{"compound": "NiPd₇B₄", "space_group": "Cm, #8", "system": "-0.8% [001] uniaxial strain", "method": "PET-MAD-S 1.6 (machine-learned potential)", "elastic strain energy [meV/atom]": 0.474, "σ (uniaxial, tension positive) [GPa]": -1.527}